Ba2AgAuSb2 (Pc) / r2SCAN meta-GGA / distance from antimony to the closest atom in its first coordination shell: 2.755 Å / longest Sb–X distance (X = first-shell neighbor): 2.783 Å